DFT results

Compound	Space group	Functional	Remark	Result
CaCoAlO$_{4}$	Pnma	r2SCAN meta-GGA	-	volume of the conventional unit cell (28 atoms) 262.6 Å³; volume per atom 9.380 Å³
NiWO$_{4}$	P-1	HISS	not the ground state	cell volume V (12 atoms) 126.9 Å³
W2Mo2S7Se	P3m1	PBE+D3(BJ)	-	conventional cell volume 211.3 Å³; number of formula units Z 1
Sc$_{2}$In$_{2}$C	R-3m	r2SCAN+rVV10	-	volume of the unit cell (hexagonal axes, Z = 3) 299.8 Å³
PdPtGe	I-4m2	r2SCAN meta-GGA	-	cell volume V (Z = 2) 98.97 Å³; volume per atom 16.50 Å³
MnTi$_{3}$Cl$_{8}$	P-3m1	r2SCAN+U+rVV10	-	unit-cell volume 275.6 Å³; number of formula units Z 1
V$_{3}$Te	Pm-3n	r2SCAN meta-GGA	-	unit cell volume (Z = 2) 116.4 Å³
Ga$_{6}$P$_{5}$As	P-4m2	DFT-LDA	-	conventional cell volume (12 atoms) 240.2 Å³
La2FeSn4	Amm2	r2SCAN meta-GGA	-	volume of the conventional unit cell 379.0 Å³; number of formula units Z 2
Na$_{2}$GeSe$_{2}$	P2$_{1}$/m	r2SCAN meta-GGA	-	volume of the unit cell (Z = 2) 274.4 Å³
Cu3Sc2(SeO3)6	P21/c	r2SCAN+U	-	volume of the conventional unit cell (58 atoms) 828.2 Å³
RuBe$_{4}$Al	F-43m	DFT (PBEsol)	-	unit cell volume 225.8 Å³; number of formula units Z 4